Calculated properties

Calculations on hcp rhodium metal (P63/mmc) with DFT (PBE) yield a unit cell volume (2 atoms) of 28.20 Å³.
Calculations on SrPb2SnO (P4/mmm) with DFT (r2SCAN) yield a cell volume V of 128.6 Å³, a number of atoms in the cell of 5 and a volume per atom of 25.72 Å³.
Calculations on HfTa2O7 (Pa-3) with DFT (PBEsol) yield a volume of the unit cell of 780.7 Å³ and a number of formula units Z of 4.
With r2SCAN+rVV10, we obtain for CsCoFeO4 (I-4) a cell volume V (Z = 2) of 269.9 Å³.
With DFT (LDA), we obtain for MoCu3Zn2 (P4/mmm) a cell volume V (6 atoms) of 72.96 Å³ and a volume per atom of 12.16 Å³.
Calculations on NaAlTe2 (Pna21) with HSEsol yield a unit cell volume (16 atoms) of 537.9 Å³ and a volume per atom of 33.62 Å³.
With mBEEF, we obtain for rock-salt cadmium selenide a cell volume V of 186.7 Å³ and a number of formula units Z of 4.
Calculations on SrSn2Te3 (P-3m1) with TM yield a unit-cell volume of 199.8 Å³, a number of formula units Z of 1 and a volume per atom of 33.29 Å³.
With GFN1-xTB (tight binding), we obtain for ScAl4As5 (I-4) a cell volume (Z = 2) of 416.8 Å³.
Calculations on rock-salt strontium telluride (Fm-3m) with PET-OMat-S (machine-learned potential) yield a volume of the unit cell (8 atoms) of 304.3 Å³.
With HSE06+D3(BJ), we obtain for Hf2TiSe3Te3 (P3m1) a cell volume (Z = 1) of 223.3 Å³.
Calculations on Ni4CuAg2 (Cmcm) with EAM (force field) yield a unit-cell volume (Z = 4) of 370.7 Å³.
Calculations on ZrNb2Ru3 (Cmmm) with DFT (r2SCAN) yield a unit cell volume of 195.2 Å³, a number of formula units Z of 2 and a volume per atom of 16.27 Å³.
Calculations on Ba3La3InO9 (R3) with SevenNet-l3i5 (machine-learned potential) yield a volume of the unit cell (hexagonal axes) of 923.4 Å³ and a number of formula units Z of 3.
Calculations on CeIr2B2C (I4/mmm) with DFT (r2SCAN) yield a unit cell volume (Z = 2) of 152.5 Å³.
Calculations on CuPtSe2 (P2/m) with r2SCAN+rVV10 yield a cell volume (Z = 18) of 1359 Å³.